tetragonal Hg2TeSe (I-42d)
functional: r2SCAN+rVV10
ε2 at 3 eV excluding the intraband (Drude) term: 7.0
ε2 at 5 eV excluding the intraband (Drude) term: 8.7

tetragonal SrPdPtAl2 intermetallic (P4/nmm)
functional: r²SCAN
ε2 at 3 eV excluding the intraband (Drude) term: 4.3
ε2 at 5 eV excluding the intraband (Drude) term: 4.3

hexagonal LaNi4Al6 intermetallic (P-6m2)
functional: r²SCAN
ε2 at 3 eV excluding the intraband (Drude) term: 15
ε2 at 5 eV excluding the intraband (Drude) term: 8.8

LaPd6Sn4 (P-6m2)
functional: r²SCAN
ε2 at 3 eV excluding the intraband (Drude) term: 10
ε2 at 5 eV excluding the intraband (Drude) term: 7.1